First-principles data

L12 Ni<sub>3</sub>Ge, double counting: fixed, bands: pbesol, kelvin: 600 | PBEsol+DMFT at 600 K with a fixed double counting, paramagnetic | PM-state E<sub>gap</sub> (DMFT): 0.0 eV | DFT+DMFT mass enhancement factor: 1.57 | electronic specific heat coefficient γ per formula unit from dynamical mean-field theory: 7.9 mJ/(mol K²) | largest dynamically screened local magnetic moment along a single axis in the paramagnetic phase (DMFT): 0.09 Bohr magnetons | max. local √⟨m_z²⟩ (DMFT): 1.00 Bohr magnetons